DFT results

Within r²SCAN, ClO2F [P212121] is found to have a volume of the conventional unit cell of 261.0 Å³ and a number of formula units Z of 4.